First-principles data

Calculations on sodium iodide (Fm-3m, no. 225) with r2SCAN+rVV10 shifted to the HSE06 gap yield an onset of direct absorption at 10 per μm of 5.68 eV, a direct absorption at 589 nm of 0.00 per μm and an efficiency of an ideal solar cell 0.5 μm thick by direct absorption of 0.0 %.
Calculations on CrSeS (P3m1, no. 156) with r2SCAN+rVV10 yield a net moment of 0.74 μB per atom.
Calculations on Mg<sub>2</sub>CdI<sub>6</sub> (C2/m, no. 12) with PET-OMat-S+D3(BJ) (machine-learned potential) yield a lowest optical phonon at the zone centre (negative if imaginary) of 35.61 cm⁻¹.
Calculations on Ir<sub>3</sub>V<sub>2</sub>O<sub>10</sub> (P4<sub>2</sub>/mnm, no. 136) (double counting: following, bands: r2scan, kelvin: 600) with r2SCAN+DMFT at 600 K yield a magnetic ions' share of the states at the poorer edge of the gap by DMFT, taken as 0 if there is no gap or a wide band sets it of 0.00 %.